Calculated properties

LiCdGa (P6$_3$/mmc)
functional: DFT-r2SCAN
calculated density: 5.62 g cm⁻³
energy of cohesion: 2.02 eV/atom
density of states at the Fermi level: 0.26 per eV per atom

Cs$_4$K$_2$Ni$_2$O$_7$ (C2/m)
functional: DFT-r2SCAN
calculated density: 4.25 g cm⁻³
energy of cohesion: 3.47 eV/atom

orthorhombic BiVO$_4$
functional: r²SCAN+rVV10
calculated density: 6.85 g cm⁻³
E$_{hull}$ (compound itself excluded from the hull): 14 meV/atom
energy of cohesion: 5.31 eV/atom
observed: density = 6.57 g/cm³ (pucherite)

NaHg (P4/mmm)
functional: DFT-r2SCAN
calculated density: 7.48 g cm⁻³
energy of cohesion: 1.02 eV/atom
density of states at the Fermi level: 0.398 per eV per atom

Ca$_2$Ti$_3$O$_8$ (C2/m)
functional: DFT-r2SCAN
calculated density: 3.65 g cm⁻³
E$_{hull}$ (compound itself excluded from the hull): 9 meV/atom
energy of cohesion: 6.56 eV/atom

W2C (Pnma)
functional: DFT-r2SCAN
calculated density: 16.92 g cm⁻³
E$_{hull}$ (compound itself excluded from the hull): 132 meV/atom
energy of cohesion: 7.84 eV/atom
density of states at the Fermi level: 0.39 per eV per atom
observed: W2C (hexagonal): density = 17.2 g/cm³ (theoretical density), cohesive energy = 8.44 eV per atom (atomization energy from thermochemical data at 298 K)

HgUSe (I4/mmm)
functional: DFT-PBE
calculated density: 11.77 g cm⁻³
E$_{hull}$ (compound itself excluded from the hull): 104 meV/atom
energy of cohesion: 3.59 eV/atom
density of states at the Fermi level: 2.07 per eV per atom

LaInTe$_2$ (R$\bar{3}$m)
functional: DFT-r2SCAN
calculated density: 5.64 g cm⁻³
E$_{hull}$ (compound itself excluded from the hull): 77 meV/atom
energy of cohesion: 3.96 eV/atom

RbScOF$_2$ (P4/mmm)
functional: DFT-r2SCAN
calculated density: 4.18 g cm⁻³
E$_{hull}$ (compound itself excluded from the hull): 118 meV/atom
energy of cohesion: 5.41 eV/atom

ScMn$_2$H$_4$ (I4$_1$/a)
functional: DFT-r2SCAN
calculated density: 4.39 g cm⁻³
E$_{hull}$ (compound itself excluded from the hull): 81 meV/atom
energy of cohesion: 3.11 eV/atom
density of states at the Fermi level: 0.27 per eV per atom

PdGa$_4$ (Im$\bar{3}$m)
functional: DFT-r2SCAN
calculated density: 6.60 g cm⁻³
E$_{hull}$ (compound itself excluded from the hull): 223 meV/atom
energy of cohesion: 3.15 eV/atom
density of states at the Fermi level: 0.47 per eV per atom

KScO2 (R-3m)
functional: DFT-r2SCAN
calculated density: 3.53 g cm⁻³
E$_{hull}$ (compound itself excluded from the hull): -115 meV/atom
energy of cohesion: 5.66 eV/atom
observed: density = 3.46 g/cm³ (α-NaFeO2 type, powder)

K$_2$MgBeF$_6$ (Fm$\bar{3}$m)
functional: DFT-r2SCAN
calculated density: 3.36 g cm⁻³
E$_{hull}$ (compound itself excluded from the hull): 124 meV/atom
energy of cohesion: 4.61 eV/atom

CsTi$_2$Bi$_2$N (P4/mmm)
functional: r²SCAN+rVV10
calculated density: 7.10 g cm⁻³
E$_{hull}$ (compound itself excluded from the hull): 176 meV/atom
energy of cohesion: 4.23 eV/atom
density of states at the Fermi level: 0.39 per eV per atom

MnSn$_2$Se$_3$ (P2$_1$/m)
functional: DFT-r2SCAN
calculated density: 5.22 g cm⁻³
energy of cohesion: 3.47 eV/atom

ZrNbMoB$_6$ (R$\bar{3}$m)
functional: DFT-PBE
calculated density: 6.64 g cm⁻³
E$_{hull}$ (compound itself excluded from the hull): 12 meV/atom
energy of cohesion: 7.05 eV/atom
density of states at the Fermi level: 0.25 per eV per atom